| Formula | Space group | Theory | Result |
|---|---|---|---|
| V3Nb3Pt2 | #155 | SevenNet-0 (machine-learned potential) | unit cell volume (hexagonal axes) 380.1 Å³; number of formula units Z 3 |
| BaThV2O8 | I-4m2 | DFT (r2SCAN) | unit cell volume 377.3 Å³; number of atoms in the cell 24 |
| TiRuRhPt | #47 | DFT (r2SCAN) | unit cell volume 57.00 Å³; number of formula units Z 1; volume per atom 14.25 Å³ |
| FeSi-type ruthenium monosilicide | #198 | r2SCANh | unit cell volume 103.0 Å³; number of atoms in the cell 8 |
| MgGeS3 | #9 | DFT (r2SCAN) | unit cell volume (20 atoms) 447.8 Å³ |
| FeNiHgPb | #99 | PET-OMat-S (machine-learned potential) | unit cell volume (4 atoms) 70.84 Å³ |
| Li2BeTeBr2 | #160 | DFT (r2SCAN) | unit cell volume (hexagonal axes) 781.2 Å³; number of formula units Z 6 |
| colquiriite lithium calcium aluminium fluoride | - | DFT (PBE) | unit cell volume (Z = 2) 218.1 Å³ |